Q: What does r2SCAN give for Ti6CN2 [P42/mnm]?
A: The net magnetic moment μ is 0.00 μ_B/atom.